## GeZrO3 (space group Amm2, No. 38)
MACE-MPA-0 (machine-learned potential) results
unit cell volume (10 atoms): 147.7 Å³

## TlVBr3 (space group P6_3/mmc, No. 194)
r²SCAN+U+rVV10 results
volume of the unit cell: 283.6 Å³
number of formula units Z: 2

## Ba2Pd6GaAl (space group R-3, No. 148)
PBEsol results
cell volume (hexagonal axes): 624.3 Å³
number of formula units Z: 3

## HfZr4MoSi4 (space group P4/m, No. 83)
BEEF-vdW results
volume of the unit cell (10 atoms): 178.3 Å³

## InSn (space group Pm-3m, No. 221)
MACE-MPA-0 (machine-learned potential) results
cell volume V: 54.70 Å³
number of atoms in the cell: 2

## CsCaLaBr6 (space group P312, No. 149)
PET-MAD-S 1.6 (machine-learned potential) results
unit cell volume: 391.8 Å³
number of atoms in the cell: 9

## AgAlSO5 (space group C2/c)
MACE-MPA-0 (machine-learned potential) results
volume of the unit cell: 380.6 Å³
number of atoms in the cell: 32

## chalcopyrite CaGeN2
r²SCAN results
conventional cell volume (16 atoms): 210.9 Å³
volume per atom: 13.18 Å³

## HfNbCAs (space group P-3m1, No. 164)
r²SCAN results
unit cell volume: 120.1 Å³
number of formula units Z: 2
volume per atom: 15.01 Å³

## Sc6FeTe2 (space group P-62m, No. 189)
r²SCAN results
cell volume V (Z = 1): 198.4 Å³

## CaSn2Bi (space group Cmcm, No. 63)
r²SCAN+rVV10 results
volume of the unit cell (Z = 4): 459.0 Å³

## Nd2PdGe6 (space group Amm2, No. 38)
r²SCAN results
volume of the unit cell (18 atoms): 380.3 Å³

## beta-Cd3TeO6
r²SCAN results
cell volume (hexagonal axes): 811.2 Å³
number of formula units Z: 6
volume per atom: 13.52 Å³

## Fe5Zn2P (space group I4/mcm, No. 140)
r²SCAN results
volume of the unit cell: 395.8 Å³
number of atoms in the cell: 32

## Tl2Ti4O9 (space group C2/m, No. 12)
HSE06 results
volume of the unit cell (60 atoms): 865.2 Å³
volume per atom: 14.42 Å³

## FeCo3 (space group P-6m2, No. 187)
PBE results
volume of the unit cell: 44.31 Å³
number of atoms in the cell: 4